First-principles data

Pd3CuO4 (Pmna) (start: r²SCAN+U) was studied in G0W0@r²SCAN+U with spin-orbit coupling, where its conduction-band-edge exchange splitting ΔEex (G₀W₀/r²SCAN+U, with SOC) equals 0.00 eV. Within spin-polarised G0W0@r²SCAN+U (with PBEsol+U's spin-orbit coupling added), VTi2O5 (C2/c) (start: r²SCAN+U) is found to have a conduction-band-edge exchange splitting ΔEex (G₀W₀/r²SCAN+U, with SOC) of 0.00 eV and an E(lowest unoccupied d) − EC (G₀W₀/r²SCAN+U, with SOC) of 0.00 eV.